Calculated properties

r2SCAN+rVV10 run on BaCaTe2S6 (R3) finished: volume of the conventional unit cell (hexagonal axes) = 858.0 Å³, number of formula units Z = 3
r2SCAN+SOC run on In2AlSb3 (P3m1) finished: cell volume (Z = 2) = 398.1 Å³, volume per atom = 33.17 Å³
GGA-PBEsol run on Ta2AuZn (P4/mmm) finished: volume of the unit cell (4 atoms) = 64.66 Å³
r²SCAN run on Rb2Na3TlO4 (P21/m) finished: cell volume V (Z = 2) = 355.0 Å³
r²SCAN run on PdPtNi2Si4 (P1) finished: unit-cell volume (Z = 1) = 107.6 Å³
GGA-PBE run on TiFe5Si4 (Immm) finished: unit cell volume = 435.6 Å³, number of atoms in the cell = 40
HSE06 run on Rb2CsRhF6 (Fm-3m) finished: cell volume V (Z = 4) = 845.3 Å³
WC run on Ni4CdGe (P-6m2) finished: unit cell volume = 74.71 Å³, number of formula units Z = 1